First-principles data

Ti₃Sb (Pmmn) / r2SCAN / d_NN(Ti–Ti) 2.81 Å / NN Ti–Sb separation 2.85 Å